AuAgF6 (P312, no. 149) by SevenNet-0 (machine-learned potential) -> conventional cell volume (Z = 1) 120.4 Å³
Nb3TiSi2Sn2 (P3m1, no. 156) by r²SCAN -> conventional cell volume 152.4 Å³, number of formula units Z 1, volume per atom 19.05 Å³
Pb3HgSn2Te6 (Amm2, no. 38) by HSE06 -> conventional cell volume 789.9 Å³, number of atoms in the cell 24
ordered chalcopyrite zinc tin phosphide by r²SCAN -> conventional cell volume (16 atoms) 361.6 Å³
CrSnS3 (R3c, no. 161) by r²SCAN -> conventional cell volume (hexagonal axes) 597.3 Å³, number of atoms in the cell 30
Ca4CdO5 (I4/mmm) by r²SCAN -> conventional cell volume (20 atoms) 272.2 Å³
Ti2CuAl (P4/mmm, no. 123) by vdW-DF -> conventional cell volume 63.32 Å³, number of formula units Z 1, volume per atom 15.83 Å³
Zr10AlPb6Sn (P-31m, no. 162) by MACE-MPA-0 (machine-learned potential) -> conventional cell volume (18 atoms) 413.1 Å³, volume per atom 22.95 Å³
YMoC2 (Pnma) by r²SCAN -> conventional cell volume (16 atoms) 208.3 Å³, volume per atom 13.02 Å³
In2AgP (Cmcm, no. 63) by PET-OMAD-S (machine-learned potential) (remark: doubtful: it relaxed to a cell whose proportions differ from the given one's by over 8%) -> conventional cell volume 338.0 Å³, number of atoms in the cell 16
lanthanum nitride (I4mm, no. 107) by r²SCAN -> conventional cell volume 75.20 Å³, number of atoms in the cell 4
Y2IrCu2 (C2/m, no. 12) by r²SCAN -> conventional cell volume (20 atoms) 395.4 Å³
Cs2SnHgBr6 (R-3, no. 148) by r²SCAN -> conventional cell volume (hexagonal axes, Z = 3) 1111 Å³
Ca2Zn2I (P63/mmc, no. 194) by r2SCAN+rVV10 -> conventional cell volume (Z = 2) 271.2 Å³
RuSb2O6 (P42/mnm) by r²SCAN -> conventional cell volume 209.7 Å³, number of atoms in the cell 18
Pb2Si3C3Sn2 (R3m, no. 160) by MACE-MPA-0 (machine-learned potential) -> conventional cell volume (hexagonal axes) 565.9 Å³, number of formula units Z 3